Tl₃UF₈ (space group No. 139) by r2SCAN+U -> mean Bader basin volume (Tl) 29.6 Å³, mean Bader basin volume (U) 14.6 Å³, mean Bader basin volume (F) 15.0 Å³
Y$_{6}$IrO$_{12}$ (0001) (space group R$\bar{3}$), terminated by 3 O over 3 O and 3 Y by r2SCAN -> filled surface states above valence top 0.26 eV, tensile surface stress averaged over directions 2.0 N/m
CsCrTeO$_{6}$ (space group P312), under 5 GPa by LAK (remark: doubtful) -> hole mass (harmonic mean over directions) 3.425 m_e
BaAuP (space group P6$_{3}$/mmc) by HSE06 -> density of states within about 0.4 eV of the Fermi level 0.078 states/eV per atom
FeIr6Cu (space group P4/mmm) by PBEsol+DMFT -> largest lasting moment of a d shell in the paramagnet 1.049 μB, largest instantaneous moment of a d shell 2.107 μB, mass enhancement of the quasiparticles 1.254
Ba$_{3}$PbBr$_{4}$F$_{4}$ (space group P4mm) by r2SCAN+rVV10 -> energy above hull 10 meV/atom, cohesive energy 4.67 eV/atom, density 5.82 g/cm³, formation energy with spin-orbit coupling -3.038 eV/atom
FeCo$_{2}$Ir$_{9}$ (space group P4/mmm) by r2SCAN -> nearest neighbours (Co–Ir) 2.67 Å, nearest neighbours (Ir–Ir) 2.67 Å, nearest neighbours (Fe–Ir) 2.69 Å
alpha-MnMoO$_{4}$ (space group C2/m), element: O, face: (0 1 0) by r2SCAN+U -> energy of a vacancy of O in a face 4.88 eV
Ba5As4 (space group Cmce) by r2SCAN+rVV10 -> electrons per atom (filled shells, Ba 5p) 6.0, band centre from the valence band top (filled shells, Ba 5p) -13.44 eV, electrons per atom (filled shells, As 4s) 1.8, band centre from the valence band top (filled shells, As 4s) -9.41 eV, electrons per atom (filled shells, As 4p) 4.7, band centre from the valence band top (filled shells, As 4p) -1.44 eV
CaY2Mg3 (space group P4/mmm) by r2SCAN -> permittivity at 633 nm (ε1) -3.7, permittivity at 633 nm (ε2) 14
Hf$_{7}$TiO$_{16}$ (space group P1), single Hf ↔ Ti site swap, charge: 0 by r2SCAN -> energy to exchange two nearby atoms -0.13 eV
NpS$_{2}$I$_{2}$ (space group C2/m) by HSE06 -> theoretical band gap 2.0 eV
NdMn$_{2}$Si$_{2}$ (space group I4/mmm), Mn 2p core level, reference: ferromagnetic MnP, in space group 62 by r2SCAN -> binding energy from the Fermi level 638.65 eV, binding energy shift -0.05 eV, initial state part of the shift -0.06 eV, screening part of the shift 0.02 eV
amorphous ZrO2, Sb on Zr's site by HSE06 (remark: this method missed its lab check; a learned potential made the glass; only 3 of 6 sites gave a value) -> standard deviation over sites of the vertical level above valence band (charge +1 to 0) 0.10 eV
Al$_{4}$GeO$_{8}$ (space group C2/m), +2% uniaxial deformation along [100], cell otherwise fixed by PBEsol -> static permittivity 9
Rb$_{5}$PdPoO$_{2}$ (space group P4/mmm) by r2SCAN+rVV10 -> energy above hull 15 meV/atom, cohesive energy 2.93 eV/atom, density 4.27 g/cm³, formation energy with spin-orbit coupling -1.043 eV/atom
K$_{3}$ScIn$_{2}$O$_{6}$ (space group C2/m) by r2SCAN -> field gradient Vzz (Sc) 2.67 ×10²¹ V/m², field gradient's asymmetry (Sc) 0.01, quadrupole coupling size (Sc) 14.2 MHz, highest NQR line (Sc) 3.04 MHz, field gradient Vzz (In) 5.82 ×10²¹ V/m², field gradient's asymmetry (In) 0.01
GaVO$_{4}$ (space group Cmcm) by WC (remark: doubtful: it includes the strain energy of another functional's geometry) -> energy of formation -2.2 eV/atom
LiHgAsCl6 (space group C2) by r2SCAN+rVV10 -> hole density of states mass 5.0 m_e, effective density of valence states at 300 K 2.8e+20 per cm³, distance to the next valence band 0.53 eV
Ca$_{5}$Ga$_{2}$Ge (space group I4/mcm) by r2SCAN -> nearest neighbours (Ga–Ga) 2.45 Å, nearest neighbours (Ca–Ga) 3.14 Å, nearest neighbours (Ca–Ge) 3.28 Å
Zr6IrPt (space group I4/mmm) by r2SCAN -> elastic constant (C11) 200 GPa, elastic constant (C12) 114 GPa, elastic constant (C13) 94.3 GPa, elastic constant (C33) 151 GPa, elastic constant (C44) 69.2 GPa, elastic constant (C66) 56.8 GPa
spinel MgGa$_{2}$O$_{4}$ by r2SCAN -> bulk modulus 186 GPa; vs measured: bulk modulus 192 GPa (spinel, derived from measured elastic constants)
MnC₆O₂N₆H₈ (space group C2/m) by r2SCAN+rVV10 -> mean Bader charge (Mn) 1.62 e, mean Bader charge (C) 1.33 e, mean Bader charge (O) -1.21 e, mean Bader charge (N) -1.45 e, mean Bader charge (H) 0.19 e
Cs$_{2}$U$_{2}$O$_{7}$ (space group C2/m), evaluated at temperature T = 300 K by r2SCAN -> median speed (heat carriers along the best direction) 1.7 km/s, median lifetime (heat carriers along the best direction) 0.91 ps